Simulation summary

compound  system  theory  diffusion barrier [RT]  log₁₀ of Henry's constant K_H in mmol/(g·bar)
LAU-type AlAsO4 at 270 K and 1 bar  Kr alone  VASP (PBE-D3)  5.72  1.02